With r²SCAN+rVV10, we obtain for Ba3NiAu in C2/m an incompressibility K of 14.1 GPa.
With r²SCAN, we obtain for Zr3PdAl3Ge2 in P-62m an incompressibility K of 131 GPa.
Calculations on Ba2AgGa in R3m with r²SCAN+rVV10 yield an incompressibility K of 11.4 GPa.
With r²SCAN, we obtain for W3MoCr4 in P4/mmm an incompressibility K of 278 GPa.
Calculations on CaLa4Ru in P21/m with r²SCAN yield an incompressibility K of 19.0 GPa.
Calculations on Sr3Sc2O5Te in P4/mmm with r²SCAN yield an incompressibility K of 84.4 GPa.
With r²SCAN+rVV10, we obtain for C2H7N4O5PZn in P21/c an incompressibility K of 36.5 GPa.
With r²SCAN, we obtain for Fe3RhAl4 in P4/mmm an incompressibility K of 128 GPa.
With r²SCAN+rVV10, we obtain for C32H22Cd2N6O14 in P-1 an incompressibility K of 13.4 GPa.
With r²SCAN, we obtain for La3Sb5O12 in I-43m an incompressibility K of 57.9 GPa.
Calculations on PbIn2S4 in Pnma with r²SCAN yield an incompressibility K of 60.2 GPa.
Calculations on BaLa8Ir4 in C2/m with r²SCAN yield an incompressibility K of 30.3 GPa.
With r²SCAN, we obtain for Ni5In3 in Cmmm an incompressibility K of 150 GPa.
With r²SCAN, we obtain for Ba8AuGe2 in C2/m an incompressibility K of 15.4 GPa.
With r²SCAN, we obtain for Y2Sc4Sn3O2 in I4/mmm an incompressibility K of 87.2 GPa.
Calculations on Ni5Cu2Sn in I4/mmm with r²SCAN yield an incompressibility K of 177 GPa.